Calculated properties

PbGa2O4 (Ama2) | HSE06 | computed bandgap: 4.78 eV
Co3Sr2O8 (R-3m) | r2SCAN | computed bandgap: 0.57 eV
Ni3Cu (R-3m) | PBEsol (remark: doubtful: it relaxed to a cell whose proportions differ from the given one's by over 8%) | computed bandgap: 0.00 eV
spinel manganese thiochromite | B3LYP | computed bandgap: 2.55 eV
Ga2TeS (R3m), [1-100] axis strained uniaxially by -3% | sX-LDA | computed bandgap: 0.88 eV
Au2Sc2Mg (P4/mbm), (100) face, 15.3 Å slab | r²SCAN+D3(BJ) | computed bandgap: 0.00 eV
WSnCu6Se4S4 (Imm2) | HSE06 | computed bandgap: 1.44 eV
HgSrBaSb2 (Cmc2_1) | HSE06 | computed bandgap: 0.59 eV